Computed values

r2SCAN+SOC gives FeW₄Nb₅ (P4/mmm) a Fe orbital magnetic moment (spin quantization axis along c) of 0.072 μB and a m_orb(Fe) for M ∥ a of 0.070 μB.
r2SCAN+SOC gives InCr2Se4 (Fd-3m) a m_orb(Cr) for M ∥ a of -0.009 μB and a m_orb(Se) for M ∥ a of 0.003 μB.
r2SCAN+SOC gives RuInRa₂O₆ (Fm-3m) an O orbital magnetic moment (spin quantization axis along c) of 0.003 μB and a m_orb(O) for M ∥ a of 0.003 μB.
r2SCAN+SOC predicts that RuFe₄Nb (F-43m) has a m_orb(Nb) for M ∥ a of -0.019 μB, a m_orb(Fe) for M ∥ a of 0.048 μB and a m_orb(Ru) for M ∥ a of 0.059 μB.
r2SCAN+SOC gives NiMn₃Sc₂ (P6₃/mmc) a m_orb(Ni) for M ∥ b of 0.013 μB.
r2SCAN+SOC predicts that Mo₂MnCsO₈ (C2/m) has an orbital contribution to the Mn magnetic moment with spins oriented along [1 −0.02 0.44] of -0.030 μB.
r2SCAN+SOC predicts that NiFeMn₂N (P4/mmm) has a Ni orbital magnetic moment (spin quantization axis along c) of 0.071 μB and a N orbital magnetic moment (spin quantization axis along c) of -0.002 μB.
r2SCAN+SOC predicts that Pt₃Ir₃V₂ (P-6m2) has a Pt orbital magnetic moment (spin quantization axis along c) of 0.013 μB and a m_orb(Pt) for M ∥ a of 0.008 μB.
r2SCAN+SOC predicts that Co₁₂CeB₆ (R-3m) has a Ce orbital magnetic moment (spin quantization axis along c) of -0.253 μB and a m_orb(Ce) for M ∥ a of -0.279 μB.
r2SCAN+SOC gives Mn5FeCo4 (P4/mmm) a Fe orbital magnetic moment (spin quantization axis along c) of 0.056 μB.
r2SCAN+SOC gives ZnAuCoNb (P4mm) a Co orbital magnetic moment (spin quantization axis along c) of 0.058 μB and a m_orb(Co) for M ∥ a of 0.060 μB.
r2SCAN+SOC predicts that Cu₂Ni₉Co (P4/mmm) has a Co orbital magnetic moment (spin quantization axis along c) of 0.082 μB and a m_orb(Co) for M ∥ a of 0.072 μB.
r2SCAN+SOC gives IrRuMnV (F-43m) a V orbital moment for magnetization along [1 −1 1] of 0.008 μB.
r2SCAN+SOC predicts that GaZn₂CoLa (P4/mmm) has a Co orbital magnetic moment (spin quantization axis along c) of 0.043 μB, a m_orb(La) for M ∥ a of -0.004 μB and a m_orb(Co) for M ∥ a of 0.046 μB.
r2SCAN+SOC gives Pt₂NiCo (Cmmm) a Co orbital magnetic moment (spin quantization axis along c) of 0.077 μB and a m_orb(Pt) for M ∥ a of 0.093 μB.
r2SCAN+SOC predicts that FeLa₂N₂ (I4/mmm) has a Fe orbital magnetic moment (spin quantization axis along c) of 0.057 μB and a m_orb(Fe) for M ∥ a of 0.036 μB.
r2SCAN+SOC gives CaNiPt2 (R-3m) a Pt orbital magnetic moment (spin quantization axis along c) of 0.004 μB and a m_orb(Pt) for M ∥ a of 0.011 μB.
r2SCAN+SOC predicts that Ti₂Se₃ (R-3c) has a Ti orbital magnetic moment (spin quantization axis along c) of -0.021 μB, a Se orbital magnetic moment (spin quantization axis along c) of 0.003 μB and a m_orb(Se) for M ∥ a of 0.003 μB.
r2SCAN+SOC predicts that LaFeNiSi2 (I-4m2) has a Ni orbital moment for magnetization along [1 −1 0] of 0.003 μB and a Ni orbital moment for magnetization along [110] of 0.003 μB.
r2SCAN+SOC predicts that La2FeAgC (P4/mmm) has a Fe orbital magnetic moment (spin quantization axis along c) of 0.053 μB, a m_orb(Fe) for M ∥ a of 0.034 μB and a m_orb(Ag) for M ∥ a of -0.001 μB.
r2SCAN+SOC predicts that FeNiTeO₆ (P4₂nm) has a Ni orbital magnetic moment (spin quantization axis along c) of 0.062 μB, a Fe orbital magnetic moment (spin quantization axis along c) of 0.011 μB, a m_orb(Ni) for M ∥ a of 0.049 μB and a m_orb(Fe) for M ∥ a of 0.012 μB.
r2SCAN+SOC predicts that Pd₅FeMn₂ (I4/mmm) has a Mn orbital magnetic moment (spin quantization axis along c) of 0.006 μB, a Fe orbital magnetic moment (spin quantization axis along c) of 0.054 μB, a m_orb(Mn) for M ∥ a of 0.004 μB and a m_orb(Fe) for M ∥ a of 0.065 μB.
r2SCAN+SOC gives Al₂IrCo₂FeHf₂ (P-4m2) a Fe orbital moment for magnetization along [1 −1 0] of 0.012 μB, an Ir orbital moment for magnetization along [1 −1 0] of 0.006 μB, a Fe orbital magnetic moment (spin quantization axis along c) of 0.010 μB and an Ir orbital magnetic moment (spin quantization axis along c) of 0.007 μB.
r2SCAN+SOC predicts that Co₂ScAs₂ (P4/nmm) has a Sc orbital magnetic moment (spin quantization axis along c) of -0.002 μB.